r²SCAN run on Ga2GeO4 [Ama2] finished: elastic constant (C44) = 12.2 GPa, elastic constant (C55) = 45.9 GPa, elastic constant (C66) = 18.6 GPa
r²SCAN run on EuHg2 [P6/mmm] finished: elastic constant (C11) = 96.5 GPa, elastic constant (C12) = 47.9 GPa, elastic constant (C13) = 24.1 GPa, elastic constant (C33) = 40.9 GPa, elastic constant (C44) = 10.8 GPa
r²SCAN run on N2NaNb [R-3m, No. 166] finished: elastic constant (C11) = 424 GPa, elastic constant (C12) = 87.9 GPa, elastic constant (C13) = 38.0 GPa, elastic constant (C33) = 206 GPa, elastic constant (C44) = 57.6 GPa, elastic constant (C14) = 2.3 GPa
r²SCAN run on Nb2Ta3W [Imma, No. 74] finished: elastic constant (C11) = 282 GPa, elastic constant (C12) = 162 GPa, elastic constant (C13) = 183 GPa, elastic constant (C22) = 295 GPa, elastic constant (C23) = 160 GPa, elastic constant (C33) = 283 GPa
r²SCAN run on Cr2S2Se2Zn [F-43m, No. 216] finished: elastic constant (C11) = 128 GPa, elastic constant (C12) = 63.4 GPa, elastic constant (C44) = 47.8 GPa
r2SCAN+rVV10 run on C10H10CdCl2N2 [P21/c, No. 14] finished: elastic constant (C44) = 10.5 GPa, elastic constant (C55) = 2.0 GPa, elastic constant (C66) = 4.5 GPa, elastic constant (C15) = 1.0 GPa, elastic constant (C25) = 2.6 GPa, elastic constant (C35) = 3.8 GPa
r²SCAN run on BiO4Pa [I41/amd, No. 141] finished: elastic constant (C11) = 339 GPa, elastic constant (C12) = 126 GPa, elastic constant (C13) = 116 GPa, elastic constant (C33) = 372 GPa, elastic constant (C44) = 48.2 GPa, elastic constant (C66) = 32.7 GPa
r²SCAN run on Ta3PtN [Cmcm] finished: elastic constant (C44) = 12.5 GPa, elastic constant (C55) = 97.6 GPa, elastic constant (C66) = 140 GPa
r²SCAN run on C4NbTaTi2 [P2/m, No. 10] finished: elastic constant (C11) = 567 GPa, elastic constant (C12) = 144 GPa, elastic constant (C13) = 159 GPa, elastic constant (C22) = 581 GPa, elastic constant (C23) = 157 GPa, elastic constant (C33) = 563 GPa
r²SCAN run on SnIrO4 [Cmmm] finished: elastic constant (C44) = 65.5 GPa, elastic constant (C55) = 84.5 GPa, elastic constant (C66) = 29.9 GPa
r²SCAN run on Sc4SiTe2S [P2/m] finished: elastic constant (C46) = 16.5 GPa
r2SCAN+rVV10 run on Cd(N2H5)2(SO4)2 (cadmium hydrazinium sulfate) [P-1, No. 2] finished: elastic constant (C44) = 11.0 GPa, elastic constant (C55) = 15.9 GPa, elastic constant (C66) = 33.4 GPa, elastic constant (C14) = -1.2 GPa, elastic constant (C15) = 2.0 GPa, elastic constant (C16) = -4.9 GPa
r2SCAN+rVV10 and r2SCAN run on GeSe4Sr3 [Pmm2, No. 25] finished: elastic constant (C44) = 15.5 GPa, elastic constant (C55) = 43.7 GPa, elastic constant (C66) = 18.9 GPa
r²SCAN run on CePtAl2 [Cmcm] finished: elastic constant (C11) = 182 GPa, elastic constant (C12) = 47.1 GPa, elastic constant (C13) = 86.7 GPa, elastic constant (C22) = 116 GPa, elastic constant (C23) = 38.8 GPa, elastic constant (C33) = 140 GPa
r²SCAN run on Al2BaMg5 [Immm, No. 71] finished: elastic constant (C11) = 63.6 GPa, elastic constant (C12) = 19.4 GPa, elastic constant (C13) = 25.1 GPa, elastic constant (C22) = 84.5 GPa, elastic constant (C23) = 12.2 GPa, elastic constant (C33) = 74.2 GPa
r²SCAN run on CaNbO6Sr2 [P21/c, No. 14] finished: elastic constant (C46) = -6.0 GPa
r²SCAN run on CuGe4Ni3Y2 [P-4m2, No. 115] finished: elastic constant (C11) = 218 GPa, elastic constant (C12) = 58.3 GPa, elastic constant (C13) = 103 GPa, elastic constant (C33) = 196 GPa, elastic constant (C44) = 67.7 GPa, elastic constant (C66) = 45.3 GPa
r2SCAN+rVV10 run on Rh(O2)F4 [P-1] finished: elastic constant (C11) = 127 GPa, elastic constant (C12) = 17.7 GPa, elastic constant (C13) = 7.0 GPa, elastic constant (C22) = 28.0 GPa, elastic constant (C23) = 8.8 GPa, elastic constant (C33) = 23.6 GPa
r2SCAN+U run on Mn2HfTiO6 [R3] finished: elastic constant (C15) = -7.3 GPa
r²SCAN run on Ag2Cr3NbS8 [C2, No. 5] finished: elastic constant (C44) = 23.2 GPa, elastic constant (C55) = 22.3 GPa, elastic constant (C66) = 18.5 GPa, elastic constant (C15) = -7.3 GPa, elastic constant (C25) = 5.0 GPa, elastic constant (C35) = 0.5 GPa
r2SCAN+U run on B2MgMn2O6 [R-3, No. 148] finished: elastic constant (C15) = 2.3 GPa
r²SCAN run on F8SnY2 [C2/m, No. 12] (remark: elastically unstable) finished: elastic constant (C44) = 11.4 GPa, elastic constant (C55) = 35.2 GPa, elastic constant (C66) = 3.0 GPa, elastic constant (C15) = -1.8 GPa, elastic constant (C25) = -5.2 GPa, elastic constant (C35) = -13.5 GPa
r2SCAN+rVV10 run on CLa6S2Se3 [C2/m, No. 12] finished: elastic constant (C46) = 25.6 GPa
r²SCAN run on Ga3MnZr4 [Pmm2, No. 25] finished: elastic constant (C44) = 62.1 GPa, elastic constant (C55) = 53.6 GPa, elastic constant (C66) = 107 GPa
r2SCAN+rVV10 run on La6PTe5 [C2/m, No. 12] finished: elastic constant (C44) = 49.8 GPa, elastic constant (C55) = 49.7 GPa, elastic constant (C66) = 32.3 GPa, elastic constant (C15) = -23.3 GPa, elastic constant (C25) = 23.9 GPa, elastic constant (C35) = 0.6 GPa
r²SCAN run on HfMg2O4 [Fd-3m, No. 227] finished: elastic constant (C11) = 219 GPa, elastic constant (C12) = 127 GPa, elastic constant (C44) = 94.7 GPa
r2SCAN+U run on K2Fe2(SO4)3 [P212121] finished: elastic constant (C44) = 29.5 GPa, elastic constant (C55) = 19.5 GPa, elastic constant (C66) = 21.2 GPa
r2SCAN+rVV10 run on Ba2CuS5Zr [Cmc21, No. 36] finished: elastic constant (C11) = 103 GPa, elastic constant (C12) = 31.8 GPa, elastic constant (C13) = 41.1 GPa, elastic constant (C22) = 60.3 GPa, elastic constant (C23) = 36.9 GPa, elastic constant (C33) = 73.9 GPa
r2SCAN+U+rVV10 run on Bi3Mn4O12(NO3) [P312] finished: elastic constant (C11) = 227 GPa, elastic constant (C12) = 85.5 GPa, elastic constant (C13) = 53.9 GPa, elastic constant (C33) = 118 GPa, elastic constant (C44) = 21.3 GPa, elastic constant (C15) = 8.4 GPa
r2SCAN+rVV10 run on Sn(SO4)2·2H2O [P21/c, No. 14] finished: elastic constant (C44) = 36.1 GPa, elastic constant (C55) = 31.3 GPa, elastic constant (C66) = 14.1 GPa, elastic constant (C15) = 9.7 GPa, elastic constant (C25) = -6.2 GPa, elastic constant (C35) = 2.9 GPa
r²SCAN run on Cu3Ni [P-6m2, No. 187] finished: elastic constant (C11) = 282 GPa, elastic constant (C12) = 153 GPa, elastic constant (C13) = 102 GPa, elastic constant (C33) = 316 GPa, elastic constant (C44) = 49.2 GPa
r²SCAN run on IrScYZn [F-43m, No. 216] finished: elastic constant (C11) = 156 GPa, elastic constant (C12) = 89.0 GPa, elastic constant (C44) = 35.3 GPa